Simulation summary

compound & space group & functional & result \\
\hline
Ca-Mg-Au-Ga compound CaMgAu2Ga & F222 & HSEsol & volume of the conventional unit cell 416.2 Å³; number of atoms in the cell 20 \\
GaAl6P6Sb & R3m & DFT (r2SCAN) & cell volume (hexagonal axes, 42 atoms) 907.1 Å³; volume per atom 21.60 Å³ \\
BaP2 & I41/amd & AM05 & unit cell volume 288.3 Å³; number of atoms in the cell 12 \\
NaCmMo2O8 & I-4 & DFT (r2SCAN) & unit-cell volume (24 atoms) 316.8 Å³ \\
ruthenium palladium cobalt germanide RuPdCo2Ge4 & Pm & DFT (PBE) & cell volume V 116.6 Å³; number of atoms in the cell 8 \\
CdZnS2 & P-4m2 & MS2 & unit cell volume 88.91 Å³; number of atoms in the cell 4 \\
Li4CuCl5 & P2/c & DFT (r2SCAN) & conventional cell volume 355.8 Å³; number of formula units Z 2; volume per atom 17.79 Å³ \\
MgAuScSiS4 & C2/m & r²SCAN+rVV10 & conventional cell volume 774.4 Å³; number of atoms in the cell 32; volume per atom 24.20 Å³ \\
tin telluride SnTe2 & I-42d & DFT (r2SCAN) & unit-cell volume (12 atoms) 480.5 Å³ \\
CsYHgSe3 & Cmcm & r²SCAN0 & unit cell volume (Z = 4) 761.5 Å³; volume per atom 31.73 Å³ \\
Ti2Ir2SiGe & P-6m2 & vdW-DF-cx & unit cell volume 87.84 Å³; number of atoms in the cell 6 \\
PdB2O4 & C2/c & DFT (PBEsol) & volume of the unit cell (28 atoms) 243.1 Å³ \\
TaNb5N6 & Cm & DFT (PBE) & volume of the conventional unit cell (24 atoms) 257.2 Å³ \\
YMn4Fe4Ga4 & I4/mmm & DFT (PBE) & conventional cell volume (Z = 2) 364.3 Å³; volume per atom 14.01 Å³ \\
GaHfP2F & P-6m2 & DFT (PBE) & unit cell volume (5 atoms) 96.97 Å³ \\
Zr4CN3 & P2/m & AM05 & unit cell volume 96.74 Å³; number of atoms in the cell 8; volume per atom 12.09 Å³ \\
tetragonal BaO2 & - & MACE-MPA-0+D3(BJ) (machine-learned potential) & unit cell volume 102.5 Å³; number of atoms in the cell 6 \\
hafnium carbide HfC & P63mc & DFT (PBE) & cell volume 254.8 Å³; number of formula units Z 8 \\
HfZr2Sn3N8 & C2/m & DFT (PBEsol) & cell volume V (Z = 2) 372.5 Å³ \\
ordered ScAs0.5Sb0.5 & R-3m & MACE-MPA-0 (machine-learned potential) & unit cell volume (hexagonal axes, 12 atoms) 276.0 Å³ \\
Cu-Al compound Cu5Al3 & Cmmm & DFT (LDA) & volume of the conventional unit cell (Z = 2) 191.4 Å³ \\
Zr-Pd-Ga-Al compound Zr2Pd4GaAl & P-3m1 & DFT (r2SCAN) & volume of the unit cell 136.5 Å³; number of atoms in the cell 8 \\
tantalum nickel silicide TaNiSi & P-6m2 & OFR2 & volume of the unit cell (3 atoms) 39.99 Å³ \\
indium scandium nitride InScN2 & I-42d & PET-MAD-S 1.6+D3(BJ) (machine-learned potential) & volume of the unit cell 239.3 Å³; number of formula units Z 4 \\